Simulation summary

compound & symmetry & system & method & result \\
\hline
ytterbium platinum germanide (YbPtGe) & Pnma & (010) facet, 6.5 Å film & HISS & electronic DOS in a window of about ±0.2 eV centered on the Fermi energy 0.570 states/eV per atom \\
Hf₂VS₂Se₄ & Cm & - & r2SCAN+D3(BJ) & electronic DOS in a window of about ±0.2 eV centered on the Fermi energy 0.354 states/eV per atom; spin polarisation in the vicinity of the Fermi level 67.32 %; max. atomic spin moment m_s 1.423 Bohr magnetons \\
hafnium zinc gallium carbide (Hf₄ZnGaC₂) & P6̄m2 & - & WC & electronic DOS in a window of about ±0.2 eV centered on the Fermi energy 0.499 states/eV per atom \\
Nb-W-Ru-Cu compound NbWRuCu₅ & Pmm2 & on the lattice of NbWRuCo5 & SG4 & electronic DOS in a window of about ±0.2 eV centered on the Fermi energy 0.872 states/eV per atom \\